Computed values

Calculations on CsTiO6Cl (P312) (+2.4% biaxial strain in the (0001) plane) with PET-OMAD-S (machine-learned potential) yield an E(ε) − E(0) of 13.01 meV per atom and a mean in-plane stress (negative in compression) of 5.549 GPa.

Calculations on SSe₂TeZn₄ (Pmm2, no. 25) (+2.4% shear, axes [100] and [010]) with Stillinger-Weber (force field) yield an E(ε) − E(0) of 1.055 meV per atom and a shear stress of 0.597 GPa.

Calculations on CoLa₂NiO₆ (R-3, no. 148) (+3.6% shear, axes [11-20] and [1-100]) with PBEsol (remark: doubtful) yield an E(ε) − E(0) of 2.432 meV per atom and a shear stress of 2.045 GPa.

Calculations on Na2Hg2CaBi2 (R-3m) (+1% biaxial strain in the (0001) plane) with MACE-MPA-0 (machine-learned potential) yield an E(ε) − E(0) of 0.736 meV per atom and a mean in-plane stress (negative in compression) of 0.370 GPa.

Calculations on Y2Au3Si (Pmm2) (+1.5% biaxial strain in the (100) plane, other dimensions held) with r2SCAN (remark: doubtful) yield an E(ε) − E(0) of 9.185 meV per atom.

With r2SCAN, we obtain for wurtzite BP (+1.6% strain along [11-20], no Poisson relaxation) an E(ε) − E(0) of 3.756 meV per atom and a uniaxial stress (tension positive) of 6.566 GPa.

With PBEsol, we obtain for Ge₂SiSn (P3m1, no. 156) (+4.5% strain along [1-100], no Poisson relaxation) an E(ε) − E(0) of 17.47 meV per atom and a uniaxial stress (tension positive) of 4.687 GPa.

With PBEsol, we obtain for Mg₇Zn (P-6m2, no. 187) (+1% strain along [1-100], no Poisson relaxation) an E(ε) − E(0) of 0.469 meV per atom and a uniaxial stress (tension positive) of 0.764 GPa.

With r2SCAN, we obtain for chalcopyrite-type P₂SnZn (+1.5% [110] uniaxial strain) an E(ε) − E(0) of 1.762 meV per atom and a uniaxial stress (tension positive) of 1.653 GPa.

With LDA, we obtain for HfS₃Se₅Sn₃ (P3m1, no. 156) (+1.5% [11-20] uniaxial strain) an E(ε) − E(0) of 1.686 meV per atom and a uniaxial stress (tension positive) of 1.559 GPa.

With PBEsol+D3(BJ), we obtain for Ba2BiSbO6 (R-3) (+2% biaxial strain in the (0001) plane) an E(ε) − E(0) of 9.061 meV per atom and a mean in-plane stress (negative in compression) of 4.585 GPa.

With PBEsol, we obtain for MoO₄Zn (P2/c, no. 13) (biaxially strained by -4.5% in the (100) plane, cell otherwise fixed) an E(ε) − E(0) of 53.06 meV per atom and a mean in-plane stress (negative in compression) of -19.30 GPa.